* Sr-In-Sn compound Sr2InSn4 (P2_1/m), 119Sn Mössbauer spectroscopy: r²SCAN average isomer shift relative to CaSnO3 or SnO2 2.31 mm/s
* Nb-V-Sn compound NbV6Sn6 (P6/mmm), 119Sn Mössbauer spectroscopy: r²SCAN average isomer shift relative to CaSnO3 or SnO2 1.76 mm/s
* YMgSn (P-62m), 119Sn Mössbauer spectrum: r²SCAN average isomer shift relative to CaSnO3 or SnO2 1.77 mm/s
* Pt2Sn3 (P63/mmc), 119Sn Mössbauer spectrum: r²SCAN average isomer shift relative to CaSnO3 or SnO2 1.92 mm/s